Simulation summary

Formula, Symmetry, Functional, Maximum Brillouin figure of merit n⁷p²/(ρv) [10⁻⁹ m² s/kg], Pressure coefficient of the mean refractive index [10⁻³ per GPa], Highest photoelastic stress coefficient [per TPa], Highest AO figure of merit for longitudinal acoustic waves [10⁻¹⁵ s³/kg]
tetragonal BaCuSF, "P4/nmm, No. 129", r2SCAN+rVV10, 169.3, 5.38, 13.7, 3.37
monoclinic PbPdSi(P2O7)2, "P21/m, No. 11", r2SCAN+rVV10, 329, 10.88, 5.84, 9.81